First-principles data

Ni2Ir (Cmcm, No. 63) | r2SCAN | unit cell volume (24 atoms): 287.3 Å³